1. InRhBr6 in C2, sheet, 1 layer: HSE06+D3 cleaving energy 0.1 J/m2